## orthorhombic SrSnO3 [Pnma], F_O, 4c site at fractional coordinates (0.49, 0.25, 0.57), growth optimized for forming this defect
r2SCAN with HSE06 band edges results
remark: further charges may be stable
formation energy E_f of the defect with charge +1 for a Fermi level at the top of the valence band: -2.13 eV
formation energy E_f of the defect with charge 0 for a Fermi level at the top of the valence band: 1.38 eV

## Ba2CrS4 [Pnma]
r2SCAN results
volume: 26.7 Å³ per atom